1. TaW3Ru2 (space group Cmm2): HISS electronic density of states near the Fermi level (within about 0.2 eV) 0.590 states/eV per atom
2. Ir<sub>2</sub>MoTi<sub>3</sub> (space group #65): HSE06 electronic density of states near the Fermi level (within about 0.2 eV) 0.201 states/eV per atom
3. PbZn<sub>8</sub> (space group #139): PBEsol electronic density of states near the Fermi level (within about 0.2 eV) 0.286 states/eV per atom
4. LaAu2, (110) film, about 8 Å thick, with Pt for the outermost Au: HSE06 electronic density of states near the Fermi level (within about 0.2 eV) 0.444 states/eV per atom
5. Hf4Fe3Ir (space group P4/mmm): r2SCAN electronic density of states near the Fermi level (within about 0.2 eV) 0.518 states/eV per atom, modulus of rigidity (Hill average) 69.67 GPa, Young's modulus (Voigt–Reuss–Hill average) 183.8 GPa, second-order elastic constant C<sub>11</sub> 254.0 GPa, second-order elastic constant C<sub>12</sub> 123.1 GPa, second-order elastic constant C<sub>13</sub> 127.7 GPa
6. Cr<sub>2</sub>Pt<sub>3</sub> (space group #139): MS0 electronic density of states near the Fermi level (within about 0.2 eV) 0.765 states/eV per atom, degree of spin polarisation around E<sub>F</sub> 40.27 %
7. GeTi (space group #63): HSE06 electronic density of states near the Fermi level (within about 0.2 eV) 0.346 states/eV per atom, mean magnitude of the group velocity on the Fermi surface 3.463 10⁵ m/s
8. CaRu2BPb2 (space group P4/mmm, no. 123): LAK electronic density of states near the Fermi level (within about 0.2 eV) 0.306 states/eV per atom